{"formula": "Nb8Fe2PdSb4", "sg": "I-42m", "xc": "r2SCAN", "maximum spin moment within an atomic sphere [μ_B]": 2.47, "average spin splitting in the highest 1 eV of occupied states [eV]": 0.023, "avg. spin splitting (CBM to CBM + 1 eV) [eV]": 0.024, "maximum current spin polarization [%]": 10}
{"formula": "FePd9In2", "sg": "P4/mmm", "xc": "r2SCAN", "maximum spin moment within an atomic sphere [μ_B]": 3.57}
{"formula": "wurtz-kesterite Ag2FeSiS4", "xc": "r2SCAN", "maximum spin moment within an atomic sphere [μ_B]": 3.26, "energy of the most stable non-altermagnetic spin configuration with respect to the most stable altermagnetic one [meV per magnetic atom]": -1.7}
{"formula": "BaCu(CO3)2", "sg": "P-1", "xc": "r²SCAN+U", "maximum spin moment within an atomic sphere [μ_B]": 0.72}
{"formula": "CuPd3O6", "sg": "Cmmm", "xc": "r²SCAN+U", "maximum spin moment within an atomic sphere [μ_B]": 0.70}
{"formula": "Sc2MnGa8", "sg": "P4/mmm", "xc": "r2SCAN", "maximum spin moment within an atomic sphere [μ_B]": 2.88}
{"formula": "Rb2AgMnBr5", "sg": "Cmc2_1", "xc": "r²SCAN+U+rVV10", "maximum spin moment within an atomic sphere [μ_B]": 4.49, "energy of the most stable non-altermagnetic spin configuration with respect to the most stable altermagnetic one [meV per magnetic atom]": -8.8}
{"formula": "Ca5MnN5", "sg": "Pbcm", "xc": "r2SCAN", "maximum spin moment within an atomic sphere [μ_B]": 1.51, "energy of the most stable non-altermagnetic spin configuration with respect to the most stable altermagnetic one [meV per magnetic atom]": -8.6}
{"formula": "CaFe4As12", "sg": "Im-3", "xc": "r2SCAN", "maximum spin moment within an atomic sphere [μ_B]": 0.89, "energy of the most stable non-altermagnetic spin configuration with respect to the most stable altermagnetic one [meV per magnetic atom]": -15}
{"formula": "Y6CoTe5", "sg": "C2/m", "xc": "r²SCAN+rVV10", "maximum spin moment within an atomic sphere [μ_B]": 0.63}
{"formula": "MnSO3·3H2O", "sg": "P2_1/c", "xc": "r²SCAN+U+rVV10", "maximum spin moment within an atomic sphere [μ_B]": 4.26, "energy of the most stable non-altermagnetic spin configuration with respect to the most stable altermagnetic one [meV per magnetic atom]": -0.4}
{"formula": "Zr3FeB7", "sg": "Cmcm", "xc": "r2SCAN", "maximum spin moment within an atomic sphere [μ_B]": 1.40}